{"formula": "Mg-Y-Ni-Cu compound MgY2NiCu", "sg": "Cmmm, no. 65", "xc": "optB86b-vdW", "cell volume [Å³]": 410.2, "number of atoms in the cell": 20, "volume per atom [Å³]": 20.51}